Computed values

Formula  Symmetry  Functional  Result
triclinic O12 Pb4 Ti1 Zr3  P1  r2SCAN  elastic constant C11 198 GPa; elastic constant C12 43.4 GPa; elastic constant C13 58.2 GPa; elastic constant C22 130 GPa; elastic constant C23 39.6 GPa; elastic constant C33 200 GPa
orthorhombic Ag1 Au1 Ba1 Te2  Cmme  r2SCAN+rVV10  E_hull 93 meV per atom; cohesive energy 3.66 eV/atom; crystallographic density Dx 7.79 g/cm³; DFT+SOC formation energy -0.799 eV/atom
monolayer PtSeS stacked on monolayer W₀.₂₅Mo₀.₇₅Se₂  -  r2SCAN+rVV10 with HSE06 band edges  conduction band offset Ec(PtSeS) − Ec(Mo₀.₇₅W₀.₂₅Se₂) -0.753 eV
cubic Fe1 Rh1 Ru1 Ti1  F-43m  r2SCAN  enthalpy of formation -0.51 eV/atom
Ba4Se2IBr  P2/m  r2SCAN+rVV10  450 nm reflectance 5 %; 550 nm reflectance 2 %; 633 nm reflectance 8 %; 650 nm reflectance 14 %
tetragonal Co3 Pt1  I4/mmm  r2SCAN  unscreened Drude plasma frequency ħω_p 6.05 eV; Q_LSP (−ε′/ε″) at 633 nm 0.44; solar absorptance of an opaque sample 29 %; VLT (10 nm film) 20 %; spectral width of the indefinite-permittivity range 0.00 eV; avg. Im ε_inter for λ from 800 to 2500 nm 48
trigonal Nb2 S2 Ta1 Te4  P3m1  r2SCAN+rVV10  tantalum 5d density of states at the Fermi energy per eV per tantalum atom 1.89; niobium 4d density of states at the Fermi energy per eV per niobium atom 0.83; tellurium 5s density of states at the Fermi energy per eV per tellurium atom 0.005; tellurium 5p density of states at the Fermi energy per eV per tellurium atom 0.31; sulfur 3p density of states at the Fermi energy per eV per sulfur atom 0.18
tetragonal Cl4 Cr1 Cs2  I4/mmm  r2SCAN+U+rVV10  400–700 nm absorption cross section per volume of a sphere in water in the small-particle limit 0.44 μm²/μm³; 700–1350 nm absorption cross section per volume of a sphere in water in the small-particle limit 6.4 μm²/μm³